Computed values

Formula	Symmetry	Theory	C44 [GPa]	C55 [GPa]	C66 [GPa]	C14 [GPa]	C15 [GPa]	C16 [GPa]
Bi3B6O14	P1, triclinic	r²SCAN	43.3	53.0	52.5	4.2	-14.0	-14.6